1. La4GaTe2Se (space group P2/m): r2SCAN+rVV10 (remark: metallic, and in good metals electrons carry most of the heat) bulk-to-shear modulus ratio 1.92, longitudinal sound velocity vL 3.99 km s⁻¹, vt 2.21 km s⁻¹, Debye velocity 2.46 km s⁻¹, characteristic Debye temperature Θ 231 K, κL,min 0.47 W/m·K
2. ScPtIn₄ (space group Cmcm, No. 63): r²SCAN ωp 3.87 eV, root-mean-square Fermi velocity 6.99 ×10⁵ m/s, λ × ρ0 23.8 ×10⁻¹⁶ Ω m², smallest intraband plasma frequency 2.90 eV, maximum plasma frequency 4.66 eV, electrical resistivity times electron mean free path (ρ·λ) for transport along the best axis 16.7 ×10⁻¹⁶ Ω m²
3. Pd₃Cu₃Au₂ (space group Cmmm, No. 65), -1% (001) biaxial strain: r²SCAN d_max from Cu to its first coordination shell 2.855 Å, ε⊥ (normal to the (001) plane) 1.408 %
4. BaMgPdZn2 (space group Imm2): r²SCAN elastic stiffness C11 63.2 GPa, elastic stiffness C12 33.9 GPa, elastic stiffness C13 41.7 GPa, elastic stiffness C22 67.7 GPa, elastic stiffness C23 42.4 GPa, elastic stiffness C33 66.5 GPa
5. cadmium uranate (CdUO₄) (space group Cmmm, No. 65): r2SCAN + SOC (remark: The holes are so heavy that they may hop rather than move in bands, which the calculation assumes) S_undoped(900 K) 526 μV K⁻¹
6. Li₃CuH₄ (space group Pmn2₁, No. 31): r2SCAN shifted to the HSE06 gap index of refraction along a at a wavelength of 589 nm 2.10, n (E ∥ b, λ = 589 nm) 2.13, c-axis refractive index at 589 nm 2.16
7. Y₆Fe₂In (space group Immm, No. 71): r²SCAN net spin moment 0.23 μ_B/atom
8. Cu2Ga3Al (space group P-4m2): r²SCAN σ_abs/V for a small spherical nanoparticle in water at λ = 400–700 nm 10 μm²/μm³, σ_abs/V for a small spherical nanoparticle in water at λ = 700–1350 nm 3.5 μm²/μm³
9. alumina (Al₂O₃), oxygen vacancy migration, corundum, +2 charge state: HSE (remark: not checked against measurements) migration energy for a next-nearest-neighbour jump of 2.62 Å 1.81 eV
10. K₃LaEr₂Se₆ (space group C2/m, No. 12): r2SCAN+rVV10 shifted to the HSE06 gap index of refraction at 589 nm for light polarized perpendicular to the ab-plane 2.29, n (E ∥ b, λ = 589 nm) 2.46, index of refraction along a at a wavelength of 589 nm 2.46
11. Sc₃Mo₄ (space group R3̄m, No. 166), (112̄6) face: r²SCAN surface energy per unit area 1.69 J m-2
12. interface of Si₁₋ₓGeₓ (x = 0.90625) with HgₓZn₁₋ₓS (x = 0.375) on a (110) Ge substrate: HSE06 + SOC band offset VBM(Si₀.₀₉₃₇₅Ge₀.₉₀₆₂₅) − VBM(Hg₀.₃₇₅Zn₀.₆₂₅S) 1.51 eV, calculated bandgap of Si₀.₀₉₃₇₅Ge₀.₉₀₆₂₅ 0.749 eV, calculated bandgap of Hg₀.₃₇₅Zn₀.₆₂₅S 1.80 eV